Simulation summary

- Zr3TiN4 in R-3m: DFT-r2SCAN phonon-limited resistivity at 300 K 21 μΩ cm
- Br2EuH6N2 in C2/m, monoclinic: r2SCAN+rVV10 electrons per atom (filled shells, H 1s) 0.5, band centre from the valence band top (filled shells, H 1s) -9.79 eV, electrons per atom (filled shells, Br 4p) 5.5, band centre from the valence band top (filled shells, Br 4p) -4.87 eV
- Rh3Y3Zn in Cmcm, orthorhombic: DFT-r2SCAN unscreened plasma energy of free electrons 3.08 eV, least unscreened plasma energy over polarisations 2.75 eV, lowest plasmon 12.27 eV, plasmonic quality −ε1/ε2 at 633 nm 0.05, sunlight absorbed by an opaque piece 44 %, daylight through a 10 nm film 27 %
- tetragonal KN3: HSEsol calculated band gap 5.5 eV
- Zn3Sb2 in C2/m, -2.4% biaxial strain in the (010) plane: DFT-r2SCAN volume 25 Å³/atom
- orthorhombic N2SiZn, temperature: 300: Boltzmann equation in the hybrid HSE06 mean lattice thermal conductivity at 300 K by the Boltzmann equation in HSE06 54.80 W/(m K), lattice thermal conductivity in its worst direction at 300 K by the Boltzmann equation in HSE06 51.24 W/(m K), ratio of the best direction's lattice thermal conductivity to the worst's at 300 K by the Boltzmann equation in HSE06 1.19, mean width of the phonons, as a share of their frequency, at 300 K by the Boltzmann equation in HSE06 0.73 %, share of the lattice thermal conductivity that is tunnelling between modes at 300 K by the Boltzmann equation in HSE06 0.41 %
- Co4FeHf in F-43m, cubic: DFT-r2SCAN bulk modulus 190 GPa
- Co7Ge6Hf4 in Im-3m, cubic, hafnium-site tungsten (W_Hf), 1 in every 8 substituted: HISS spin polarisation near the Fermi level 72.28 %, net spin moment of the cell 16.04 μB, largest spin moment on one atom 1.489 μB
- Nb2MoRu in Fm-3m: PET-OMAD-S (machine-learned potential) bulk modulus 224 GPa
- F19Ga3Pb5 in I4cm, tetragonal: DFT-r2SCAN energy above hull 0.0 meV/atom, cohesive energy 4.20 eV/atom, density 6.83 g/cm³, formation energy with spin-orbit coupling -2.675 eV/atom
- Au5Pd5Y2 in C2/m, monoclinic: DFT-r2SCAN mean Bader basin volume (Y) 13.1 Å³, mean Bader basin volume (Pd) 17.2 Å³, mean Bader basin volume (Au) 19.8 Å³
- Mg2O8Pt3 in C2/m, monoclinic: DFT-r2SCAN vibrational free energy (50 K) 75 meV/atom, vibrational free energy (100 K) 73 meV/atom, vibrational free energy (200 K) 66 meV/atom, vibrational free energy (298 K) 53 meV/atom, vibrational free energy (600 K) -24 meV/atom, vibrational free energy (1000 K) -179 meV/atom